Calculated properties

* rhombohedral Y2AgAl3 (R-3m): r2SCAN second-highest principal plasma energy divided by the highest 0.91, solar absorptivity of a planar surface 41 %, daylight transmittance at a film thickness of 10 nm 29 %, −ε1/ε2 at 633 nm 0.23, optical reflectance for 633 nm light 56 %, absolute reflectance anisotropy between polarizations at 633 nm 2 points
* tetragonal Co2CuGa3 (P4/mmm): r2SCAN magnitude of e²qQ/h at the Cu site 5.30 MHz, highest pure quadrupole resonance frequency of copper 2.65 MHz
* Sr5P8 (C2/m), Ge on P's site, site 4i at 0.45 0 0.34: r2SCAN+rVV10 with HSE06 band edges (remark: further charges may be stable) (+/-) charge transition level above the VBM 0.24 eV, (+/-) charge transition level below the CBM 1.63 eV
* Al3AsTe3 (Amm2), temperature: 300: Boltzmann equation in PET-MAD, on a structure that the potential relaxed and DFT didn't average κL at room temperature (MLIP, BTE) 4.36 W/mK, largest principal value of the lattice thermal conductivity tensor at room temperature (machine learning interatomic potential, phonon BTE) 7.48 W/mK, phonon thermal conductivity κph in the direction where it is lowest, from the Boltzmann equation with an ML potential at room temperature 2.34 W/mK, max/min LTC anisotropy at room temperature (MLIP-BTE) 3.20, average lattice thermal conductivity without isotope scattering at room temperature from the Boltzmann transport equation with a machine-learned interatomic potential 4.46 W/mK, average fractional linewidth Γ/ω at room temperature from the phonon BTE with an ML potential 1.00 %
* LiFeF5 (C2/c): r2SCAN+U shifted to the HSE06 gap direct-transition absorption onset at α = 1 × 10⁴ cm⁻¹ 3.39 eV, calculated energy difference ΔE (absorption onset minus band gap) 0.20 eV, direct-transition absorption onset at α = 10 × 10⁴ cm⁻¹ 4.23 eV, direct contribution to the absorption coefficient at 589 nm 0.00 per μm, limiting efficiency of a 0.5-micrometre-thick solar cell based on the direct absorption spectrum 1.3 %
* trigonal Mg6IrPd2 (P-3m1): r2SCAN spectral reflectance R(λ) at 450 nm 59 %, spectral reflectance R(λ) at 550 nm 65 %, spectral reflectance R(λ) at 633 nm 65 %, spectral reflectance R(λ) at 650 nm 65 %
* orthorhombic Ge4SSe3 (Pmmm): SevenNet-0 (machine-learned potential) (remark: without LO-TO splitting) highest optical phonon frequency at Γ 166 cm^-1
* CdBeTe2 (I-42d): r2SCAN and r2SCAN+rVV10 ordinary refractive index 2.745, nc 2.652
* Mg3Pt3CuZn2 (P-62m): r2SCAN optical dielectric constant (real part, 633 nm) -8.4, imaginary part of the dielectric constant at a wavelength of 633 nm 14
* cubic Zr4Co2N (110) (Fd-3m): r2SCAN surface energy γ 2.1 J m-2
* monoclinic OsC4O4Cl2 (C2/c): r2SCAN+rVV10 effective mass of electrons at an angle of 3° to the crystallographic a axis 1.2 m_e, me* (3° from c*) 3.4 m_e, electron effective mass along [010] 15 m_e
* Sr3RhAmO6 (R-3c): r2SCAN shifted to the HSE06 gap static refractive index n(0) 2.05, ε_inf 4.19, n at 589 nm 2.09, optical anisotropy Δn in the long-wavelength limit 0.161, Δn at 589 nm 0.186, Abbe no. 30
* monoclinic Ba2CaIn2P4 (C2/m): r2SCAN+rVV10 one-dimensional r.m.s. amplitude of vibration of barium atoms at 0 K 0.042 Å, one-dimensional r.m.s. amplitude of vibration of calcium atoms at 0 K 0.053 Å, one-dimensional r.m.s. amplitude of vibration of indium atoms at 0 K 0.041 Å, one-dimensional r.m.s. amplitude of vibration of phosphorus atoms at 0 K 0.054 Å
* L10 NiFe, +1.5% biaxial strain in the (110) plane, other dimensions held: SevenNet-l3i5 (machine-learned potential) strain energy Es 7.379 meV atom⁻¹, mean in-plane stress (negative in compression) 6.862 GPa
* hexagonal LiErGe (P-62m): r2SCAN elastic stiffness C11 120 GPa, elastic stiffness C12 27.6 GPa, elastic stiffness C13 39.6 GPa, elastic stiffness C33 151 GPa, elastic stiffness C44 68.9 GPa
* tetragonal BiOS (I4/mmm): r2SCAN + spin-orbit coupling (remark: The undoped crystal's own electrons and holes change the coefficient by 10 μV/K or more up to 10¹⁹ per cm³ at 600 K and up to 10²⁰ at 900 K, and the second set's often at heavier doping and lower temperature too. Those values hang on the gap, and on giving electrons and holes the same relaxation time. r2SCAN usually makes a gap too narrow. HSE06 gives these bands a gap of 0.92 eV) undoped electrical conductivity over relaxation time along the a axis at room temperature 0.00052 ×10¹⁸ per Ω m s, undoped electrical conductivity over relaxation time along the a axis at 600 K 0.16 ×10¹⁸ per Ω m s, undoped electrical conductivity over relaxation time along the a axis at 900 K 1.3 ×10¹⁸ per Ω m s, ratio of c-axis electrical conductivity to relaxation time at room temperature without doping 0.00011 ×10¹⁸ per Ω m s, ratio of c-axis electrical conductivity to relaxation time at 600 K without doping 0.037 ×10¹⁸ per Ω m s, ratio of c-axis electrical conductivity to relaxation time at 900 K without doping 0.31 ×10¹⁸ per Ω m s
* tetragonal LuOBr (P4/nmm): r2SCAN+rVV10 splitting of the top two valence bands 0.02 eV
* monoclinic Y4P4TeSe3 (Cm): r2SCAN calculated VBM–CBM gap 0.0 eV
* monoclinic GeSi6C6Sn (Cm), neutral Si vacancy defect (site 5 of 6), 28-atom cell, from the pure elements: MS-B86bl (remark: doubtful: it includes the strain energy of another functional's geometry) formation enthalpy 0.6 eV
* monoclinic PbNiCo3O8 (C2/m): r2SCAN+U calculated direct gap Eg^dir 0.57 eV, calculated Eg^SOC 0.58 eV
* La2NiAlO6 (C2/m): HSE06 magnitude of the largest Ni magnetic moment within atomic spheres 0.91 Bohr magnetons
* tetragonal VAg3 (I4/mmm): mBEEF (remark: not the ground state; doubtful: it includes the strain energy of another functional's geometry) formation enthalpy 0.2 eV atom⁻¹
* tetragonal ScTiS (P4/nmm): r2SCAN magnitude of e²qQ/h at the Ti site 4.47 MHz, highest pure quadrupole resonance frequency of titanium 0.940 MHz, principal EFG component Vzz at the S site 0.48 ×10²¹ V/m², quadrupole asymmetry parameter for sulfur 0.70, magnitude of e²qQ/h at the S site 0.800 MHz, highest pure quadrupole resonance frequency of sulfur 0.431 MHz
* tetragonal Sr4LaBiSe4 (I4/m), neutral Se vacancy defect: r2SCAN M_tot(with vacancy) − M_tot(pristine) 0.00 Bohr magnetons